formula & space group & method & result \\
\hline
HgInPTe & R3m & r²SCAN & cell volume (hexagonal axes, 12 atoms) 361.1 Å³; volume per atom 30.09 Å³ \\
alpha-quartz GeO2 & - & LDA & cell volume (Z = 3) 116.0 Å³ \\
Cu-Ga compound Cu2Ga3 & P-3m1 & HSE06 & cell volume 77.16 Å³; number of atoms in the cell 5 \\
As2Se2S & P21/c & HSE06+D3 & cell volume (20 atoms) 467.0 Å³; volume per atom 23.35 Å³ \\